Computed values

Q: What does DFT-PBEsol give for orthorhombic ordered In0.25Al0.625Ga0.125Sb0.25As0.75 (#42)?
A: The unit cell volume is 1641 Å³ and the number of atoms in the cell is 64.